Compound & Symmetry & Theory & Cell volume V (hexagonal axes) [Å³] & Number of atoms in the cell \\
\hline
rhombohedral Fe1 Ni2 O6 Sb1 & R3 & r2SCAN+U & 316.5 & 30 \\